Simulation summary

crystal & space group & theory & result \\
\hline
lacunar spinel GaMo$_4$S$_8$ & F$\bar{4}$3m, cubic & rev-vdW-DF2 & volume of the conventional unit cell (Z = 4) 927.2 Å³ \\
CuTe & P4/nmm, tetragonal & r²SCAN+rVV10 & volume of the conventional unit cell 90.68 Å³; number of formula units Z 2 \\